{"compound": "hexagonal calcium monoaluminate", "system": "site: Ca1", "method": "r2SCAN+U ΔSCF, scaled to measurement", "est. first 4f-to-5d transition energy of Ce(III) in absorption [eV]": 4.16}